Crystal & Symmetry & Method & Mean Y–neighbor distance (12 nearest neighbors) [Å] & Mean Sc–neighbor distance (12 nearest neighbors) [Å] \\
\hline
monoclinic yttrium scandium germanide YScGe4 & #13 & r2SCAN meta-GGA & 3.169 & 3.167 \\